First-principles data

## cubic VFe₂Si in F-43m
DFT (r2SCAN) results
remark: doubtful
electronic density of states near the Fermi level (within about 0.4 eV): 0.545 states/eV per atom
DOS spin polarization near EF: -38.44 %
maximum atom-resolved spin moment: 2.778 μB